First-principles data

- trigonal InBNP in P3m1, No. 156: MACE-MPA-0 (machine-learned potential) unit cell volume (4 atoms) 56.85 Å³, volume per atom 14.21 Å³
- orthorhombic Hf2ZnAl5 in Pbam, No. 55: r²SCAN unit-cell volume 264.3 Å³, number of formula units Z 2, volume per atom 16.52 Å³